{"formula": "HfSi4C5", "sg": "Cm", "xc": "HSE", "volume of the conventional unit cell (Z = 2) [Å³]": 229.4}
{"formula": "SnSiC₂", "sg": "I-42d", "xc": "PBE+D3(BJ)", "volume of the conventional unit cell [Å³]": 205.6, "number of formula units Z": 4}
{"formula": "MgZnO₂", "sg": "R-3m", "xc": "GGA-PBEsol", "volume of the conventional unit cell (hexagonal axes, 12 atoms) [Å³]": 114.5}
{"formula": "Li₆O₂(O₂)", "sg": "P3₁", "xc": "r²SCAN", "volume of the conventional unit cell (30 atoms) [Å³]": 258.6, "volume per atom [Å³]": 8.620}
{"formula": "Sc₂YAlO₆", "sg": "P-6m2", "xc": "GGA-PBEsol", "volume of the conventional unit cell (Z = 1) [Å³]": 121.8}
{"formula": "Sr5Ga6O14", "sg": "P21/c", "xc": "HSE", "volume of the conventional unit cell [Å³]": 731.5, "number of atoms in the cell": 50}
{"formula": "CaPdAs", "sg": "P-6m2", "xc": "rMS-RPBEl", "volume of the conventional unit cell (Z = 1) [Å³]": 65.90, "volume per atom [Å³]": 21.97}
{"formula": "W4Ir2PtAg", "sg": "Pmm2", "xc": "GGA-PBEsol", "volume of the conventional unit cell (Z = 1) [Å³]": 120.0}
{"formula": "Zr2NbSnTe8", "sg": "P2/m", "xc": "GGA-PBE", "volume of the conventional unit cell (12 atoms) [Å³]": 382.0}
{"formula": "VCoSi", "sg": "P6₃mc", "xc": "GGA-PBEsol", "volume of the conventional unit cell [Å³]": 71.66, "number of formula units Z": 2, "volume per atom [Å³]": 11.94}
{"formula": "Y₃Al₁₁", "sg": "Immm", "xc": "GGA-PBE", "volume of the conventional unit cell (Z = 2) [Å³]": 547.4}
{"formula": "Ag₆ZnGa₈", "sg": "R-3", "xc": "r²SCAN", "volume of the conventional unit cell (hexagonal axes) [Å³]": 803.3, "number of atoms in the cell": 45}
{"formula": "In₆NPSb₄", "sg": "Pmm2", "xc": "HSE", "volume of the conventional unit cell [Å³]": 351.8, "number of formula units Z": 1, "volume per atom [Å³]": 29.32}
{"formula": "Ag₂CuSn", "sg": "I-4m2", "xc": "r²SCAN", "volume of the conventional unit cell [Å³]": 138.7, "number of formula units Z": 2}
{"formula": "Zn2InPN4", "sg": "Pmn21", "xc": "r²SCAN+rVV10", "volume of the conventional unit cell (16 atoms) [Å³]": 182.7}
{"formula": "Th₂Ir", "sg": "P6/mmm", "xc": "r²SCAN+rVV10", "volume of the conventional unit cell (6 atoms) [Å³]": 177.8}
{"formula": "Ti4CN3", "sg": "P4/mmm", "xc": "GGA-PBE", "volume of the conventional unit cell (Z = 1) [Å³]": 77.76}
{"formula": "Sr2AlNbO6", "sg": "Fm-3m", "xc": "HSEsol", "volume of the conventional unit cell [Å³]": 459.2, "number of formula units Z": 4}
{"formula": "Pb₇Si₂C₃", "sg": "P3m1", "xc": "r²SCAN", "volume of the conventional unit cell [Å³]": 283.1, "number of formula units Z": 1}
{"formula": "BaSnBiTaO₆", "sg": "Cm", "xc": "GGA-PBEsol", "volume of the conventional unit cell [Å³]": 316.2, "number of atoms in the cell": 20}
{"formula": "Be2SiO4", "sg": "R-3", "xc": "r²SCAN, at 300 K with vibrations", "volume of the conventional unit cell (hexagonal axes) [Å³]": 1123, "number of atoms in the cell": 126, "volume per atom [Å³]": 8.910}
{"formula": "Hf₄PtSi₃", "sg": "Pm", "xc": "PET-OMat-S (machine-learned potential)", "volume of the conventional unit cell (Z = 1) [Å³]": 143.2, "volume per atom [Å³]": 17.90}
{"formula": "In₃BAl₂Sb₆", "sg": "Pmm2", "xc": "r²SCAN", "volume of the conventional unit cell (12 atoms) [Å³]": 361.1}
{"formula": "Al4GeO8", "sg": "C2/m", "xc": "GGA-PBE", "volume of the conventional unit cell [Å³]": 265.5, "number of atoms in the cell": 26}